Computed values

* ordered GeSe0.5S0.5 [No. 26]: an independent-particle absorption spectrum (r²SCAN, shifted to HSE06's gap) high-frequency dielectric constant ε_∞ in the independent-particle approximation 10.17, zero-frequency birefringence at the independent-particle level 0.066, independent-particle refractive index in the long-wavelength limit 3.19, polarization-dependent absorption edge shift 0.55 eV, calculated energy of the absorption threshold above the fundamental gap 0.65 eV
* KLiBeF4 [No. 146]: r²SCAN+rVV10 ρ 2.28 g cm⁻³, cohesive energy E_c 4.75 eV per atom